Calculations on a Lu self-interstitial in Lu3B5O12 (#53) with r2SCAN with HSE06 band edges yield an unpaired-spin count for q = +3 of 0.00, an unpaired-spin count for q = +2 of 1, an unpaired-spin count for q = +1 of 0.00, an unpaired-spin count for q = 0 of 1, an unpaired-spin count for q = -1 of 2 and an unpaired-spin count for q = -2 of 1. Calculations on CuMnGeS4 (#74) with DFT (r2SCAN) yield a modulus of elasticity in shear of 35.0 GPa, a Young's modulus of 91.7 GPa, a Poisson coefficient of 0.31, a volumetric mass density of 4.28 g/cm3, a bulk modulus −V(∂P/∂V) of 80.9 GPa and a universal anisotropic index of 1.8. With DFT (r2SCAN), we obtain for VMoIr6 (#187) a formation enthalpy of -0.46 eV/atom. Calculations on Pd2CoAu (P4/mmm) with DFT (PBEsol) yield a cell length a of 2.745 Å, a lattice constant c of 7.566 Å, a volumetric mass density of 13.66 g/cm3 and a nearest-neighbor distance averaged over all atoms of 2.618 Å. Calculations on Sc4ZrCu5 (#123) with DFT (r2SCAN) yield a formation enthalpy of -0.23 eV/atom. Calculations on Na2Tl3PuO6 (#12) with DFT (r2SCAN) yield a dNN(Pu–O) of 1.97 Å, a dNN(Na–O) of 2.38 Å and a dNN(Tl–O) of 2.59 Å. With DFT (r2SCAN), we obtain for a La-for-Hf substitution adjacent to a La-for-Hf substitution in ordered Hf0.5Zr0.5O2 (#7) (compositionally ordered alloy) (remark: La_Hf–La_Hf(-2) can rearrange into a lower defect; La_Hf–La_Hf can rearrange into a lower defect) a metastable ε(1−/2−) − Ev of 0.31 eV. With DFT (r2SCAN), we obtain for Y2Pd2Pt4B (#139) a volumetric mass density of 13.4 g/cm3. Calculations on hole transport in MgGa2GeN4 (#121) with r2SCAN+SOC yield an absolute Seebeck coefficient S(T = 900 K) at doping level N = 1e+18 cm⁻³ of 813 μV/K, an absolute Seebeck coefficient S(T = 900 K) at doping level N = 1e+19 cm⁻³ of 615 μV/K, an absolute Seebeck coefficient S(T = 900 K) at doping level N = 1e+20 cm⁻³ of 417 μV/K and an absolute Seebeck coefficient S(T = 900 K) at doping level N = 1e+21 cm⁻³ of 227 μV/K. With optB88-vdW, we obtain for NbCu (#10) a DOS near EF (about ±0.4 eV) of 0.834 states/eV per atom. With r2SCAN+U, we obtain for Ba4Ni4MoO3(PO4)(P2O7)3 (P1) a formation enthalpy of -2.54 eV/atom. Calculations on C36H30N4 (P-1) with r2SCAN+rVV10 yield a distance to the convex hull of 197 meV atom⁻¹, an E_coh of 5.21 eV/atom and a volumetric mass density of 1.30 g/cm3. With DFT (r2SCAN), we obtain for Sc2GaAlC (#123) an Al 3p PDOS per atom integrated over occupied states of 1.9, a C 2p PDOS per atom integrated over occupied states of 3.7 and a barycentre of the filled part of the C 2p band referenced to the Fermi energy of -3.67 eV. With r2SCAN+U, we obtain for NbVO5 (#5) a formation enthalpy of -2.60 eV/atom. Calculations on CaBiS2Br (C2/m) with DFT-LDA yield a hole effective mass (harmonic mean over directions) of 2.420 m0. With r2SCAN+U, we obtain for FeTiMoO6 (#102) an ab-plane effective electron mass of 2.0 m0 and an electron effective mass along c of 1.7 m0. With r2SCAN+rVV10, we obtain for ZnIn2TeS3 (#1) a distance to the convex hull of 46 meV atom⁻¹, an E_coh of 3.38 eV/atom, a volumetric mass density of 4.70 g/cm3 and a formation enthalpy with spin-orbit coupling of -0.703 eV/atom. With r2SCAN+rVV10 shifted to the HSE06 gap, we obtain for C30H18N4 (P-1) a n∞ of 2.28, a high-frequency relative permittivity of 5.18, a double refraction at long wavelengths of 1.179, a birefringence value (Δn) at λ = 589 nm of 1.200 and a photon energy hν at the 1 per micron onset of direct absorption of 1.16 eV. With DFT (r2SCAN), we obtain for HfTiMoPt (#216) a bulk modulus B of 196 GPa. With DFT (r2SCAN), we obtain for BaMgAlSi2 (#119) an imaginary part of the interband dielectric function at 0.5 eV of 19, an imaginary part of the interband dielectric function at 0.75 eV of 19, an imaginary part of the interband dielectric function at 1 eV of 20, an imaginary part of the interband dielectric function at 1.25 eV of 13, an imaginary part of the interband dielectric function at 1.5 eV of 14 and an imaginary part of the interband dielectric function at 2 eV of 17. With DD-RSH-CAM, we obtain for a Mg-for-Ga substitution in BiIn2GaS6 (#11) an ε(1+/1−) − Ev of 0.71 eV and an Ec − ε(1+/1−) of 2.28 eV. With DFT (r2SCAN), we obtain for BaPt4Zn9 (#140) an average Bader volume per Ba atom of 24.5 Å³, an average Bader volume per Pt atom of 22.2 Å³ and an average Bader volume per Zn atom of 13.0 Å³. With r2SCAN shifted to the HSE06 gap, we obtain for ZnSnP2O7 (P-1) a n∞ of 1.84, a high-frequency relative permittivity of 3.39, a refractive index n (λ = 589 nm) of 1.88, a double refraction at long wavelengths of 0.079, a birefringence value (Δn) at λ = 589 nm of 0.109 and an Abbe number (νd) of 28. Calculations on Mg8Pd2Au (#12) with DFT (r2SCAN) yield an average Bader volume per Mg atom of 7.6 Å³, an average Bader volume per Pd atom of 49.0 Å³ and an average Bader volume per Au atom of 50.3 Å³.